DFT results

Q: What does PBEsol give for rhombohedral Ba1 F6 Fr2 Pb1 (space group No. 146)?
A: The unit cell volume (hexagonal axes) is 706.1 Å³ and the number of atoms in the cell is 30.

Q: What does HSE06 give for tetragonal S1 Se1 Zn2 (space group No. 115)?
A: The unit cell volume (8 atoms) is 172.1 Å³.

Q: What does r2SCAN give for cubic Ir1 Nb1 Si1 (space group No. 216)?
A: The unit cell volume (Z = 4) is 207.4 Å³.

Q: What does r2SCAN give for monoclinic Al1 Be1 Cu1 Hg1 Te4 (space group No. 7)?
A: The unit cell volume (16 atoms) is 444.5 Å³.

Task: estimate the PBEsol result for monoclinic calcium pyrovanadate (Ca2V2O7) (space group No. 12).
Answer: unit cell volume (22 atoms) 320.1 Å³ and volume per atom 14.55 Å³

Q: What does r2SCAN+rVV10 give for Li4InGa3Te8 (space group P-4)?
A: The unit cell volume is 484.5 Å³, the number of atoms in the cell is 16 and the volume per atom is 30.28 Å³.

Task: estimate the PET-OMat-S (machine-learned potential) result for hexagonal C2 Nb1 Si1 (space group No. 186).
Answer: unit cell volume 99.94 Å³, number of atoms in the cell 8 and volume per atom 12.49 Å³

Q: What does BLYP give for YSe (space group F-43m)?
A: The unit cell volume is 273.6 Å³, the number of atoms in the cell is 8 and the volume per atom is 34.20 Å³.

Q: What does r2SCAN give for tetragonal Ge5 Sn3 (space group No. 139)?
A: The unit cell volume is 361.8 Å³, the number of atoms in the cell is 16 and the volume per atom is 22.61 Å³.

Task: estimate the r2SCAN result for monoclinic Li1 Np1 O5 Si1 (space group No. 9).
Answer: unit cell volume (32 atoms) 440.0 Å³ and volume per atom 13.75 Å³

Task: estimate the r2SCAN+U result for Li3MgNi3RuO8 (space group P2).
Answer: unit cell volume (Z = 1) 145.9 Å³

Task: estimate the r2SCAN result for trigonal Cu2 Eu1 Ge2 Li1 (space group No. 164).
Answer: unit cell volume 104.0 Å³ and number of formula units Z 1

Q: What does r2SCAN give for orthorhombic Au4 In3 Sb1 (space group No. 47)?
A: The unit cell volume is 183.4 Å³ and the number of atoms in the cell is 8.

Task: estimate the r2SCAN+D3(BJ) result for orthorhombic cuprous sulfide (Cu2S) (space group No. 63).
Answer: unit cell volume 187.3 Å³ and number of atoms in the cell 12

Task: estimate the PBEsol result for trigonal C4 Si1 Ta1 Zr2 (space group No. 156).
Answer: unit cell volume (Z = 1) 112.3 Å³

Task: estimate the r2SCAN result for monoclinic Na2 Nb4 O11 (space group No. 12).
Answer: unit cell volume (34 atoms) 400.9 Å³ and volume per atom 11.79 Å³

Task: estimate the LAK result for rock-salt tantalum monocarbide.
Answer: unit cell volume (Z = 4) 90.76 Å³

Task: estimate the optB86b-vdW result for orthorhombic Ca2 N3 Sc1 (space group No. 71).
Answer: unit cell volume 163.5 Å³, number of atoms in the cell 12 and volume per atom 13.62 Å³

Q: What does PBEsol give for orthorhombic Be1 Mn4 Se3 Te2 (space group No. 44) (remark: not the ground state)?
A: The unit cell volume (20 atoms) is 498.7 Å³ and the volume per atom is 24.94 Å³.

Task: estimate the r2SCAN result for orthorhombic P1 Rh2 Y1 (space group No. 63).
Answer: unit cell volume 271.8 Å³ and number of atoms in the cell 16

Q: What does WC give for Ru3Ge (space group Fm-3m)?
A: The unit cell volume is 220.4 Å³ and the number of atoms in the cell is 16.

Task: estimate the r2SCAN result for CsCl-type TmAu (space group No. 221).
Answer: unit cell volume 43.70 Å³, number of atoms in the cell 2 and volume per atom 21.85 Å³

Task: estimate the r2SCAN result for orthorhombic Na2 Pt1 S2 (space group No. 71).
Answer: unit cell volume (Z = 2) 197.7 Å³

Task: estimate the MS-PBEl result for NaLiK2S2 (space group C2).
Answer: unit cell volume 333.5 Å³ and number of formula units Z 2